Formula & Space group & Theory & Long-wavelength refractive index & High-frequency dielectric constant ε$_{∞}$ & n at 589 nm & Δn (long-wavelength limit) & Birefringence value (Δn) at λ = 589 nm & Direct absorption onset at α = 1 μm⁻¹ [eV] \\
\hline
In(SeH)Se & Pc, no. 7 & r2SCAN+rVV10 shifted to the HSE06 gap & 2.38 & 5.67 & 2.57 & 0.114 & 0.160 & 2.36 \\